1. La4Zr3O12 [R-3]: PET-MAD-S 1.6 (machine-learned potential) unit cell volume (hexagonal axes, 57 atoms) 782.9 Å³, volume per atom 13.74 Å³
2. Ag1 F4 Mg1 [I4/mcm]: HSE unit cell volume 282.5 Å³, number of formula units Z 4, volume per atom 11.77 Å³
3. Co3 Ni1 Si6 Ta2 [R3m]: MACE-MPA-0 (machine-learned potential) unit cell volume (hexagonal axes, 36 atoms) 507.8 Å³
4. Ge1 Mg3 Zr2 [Pmm2]: r²SCAN unit cell volume 123.1 Å³, number of atoms in the cell 6, volume per atom 20.51 Å³
5. HgZn2CdTe4 [Pm]: HSE unit cell volume (8 atoms) 256.1 Å³
6. Ba2 N2 O2 W1 [P2_1/c]: r²SCAN unit cell volume 531.7 Å³, number of atoms in the cell 28
7. Mo3 Ta2 W1 [Cmmm]: PET-OMat-S (machine-learned potential) unit cell volume 198.5 Å³, number of formula units Z 2
8. Co8 Mo1 Ta2 Ti1 [P3m1]: GGA-PBEsol unit cell volume (Z = 1) 143.0 Å³, volume per atom 11.92 Å³
9. Co5 Ge2 Ni2 Si2 [P3m1]: r²SCAN unit cell volume 128.4 Å³, number of atoms in the cell 11
10. Ba2 Sn1 Te4 [P2_1/m]: r2SCAN+rVV10 unit cell volume (14 atoms) 553.1 Å³
11. Ag1 Li1 Nd2 Sb4 [P-4m2]: GGA-PBE unit cell volume 205.8 Å³, number of formula units Z 1
12. ordered Cd0.5Zn0.5Te [R3m]: Stillinger-Weber (force field) unit cell volume (hexagonal axes) 372.2 Å³, number of atoms in the cell 12, volume per atom 31.01 Å³